First-principles data

r2SCAN meta-GGA predicts that YbB6 (Pm-3m) has a Bader volume averaged over Yb sites of 15.4 Å^3 and a Bader volume averaged over B sites of 9.0 Å^3.